First-principles data

W2Mn5AlB2 [#127] by r2SCAN -> plasma frequency 2.86 eV, rms band velocity at the Fermi level 2.55 ×10⁵ m/s, ρ0 × λ 16.4 ×10⁻¹⁶ Ω m², minimum plasma frequency 2.12 eV, largest principal value of ωp 3.94 eV, ρ × λ (best axis) 9.04 ×10⁻¹⁶ Ω m²
CrMnFeSi [#216] by r2SCAN -> plasma frequency 2.37 eV, rms band velocity at the Fermi level 1.57 ×10⁵ m/s, ρ0 × λ 15.0 ×10⁻¹⁶ Ω m², transport spin polarisation 100 %
SrLaSn6 [#166] by r2SCAN -> plasma frequency 4.34 eV, rms band velocity at the Fermi level 6.25 ×10⁵ m/s, ρ0 × λ 18.1 ×10⁻¹⁶ Ω m², minimum plasma frequency 3.58 eV, largest principal value of ωp 5.56 eV, ρ × λ (best axis) 12.5 ×10⁻¹⁶ Ω m²
TaRhGa2 [#123] by r2SCAN -> plasma frequency 4.99 eV, rms band velocity at the Fermi level 6.54 ×10⁵ m/s, ρ0 × λ 14.1 ×10⁻¹⁶ Ω m², minimum plasma frequency 4.98 eV, largest principal value of ωp 5.00 eV, ρ × λ (best axis) 14.0 ×10⁻¹⁶ Ω m²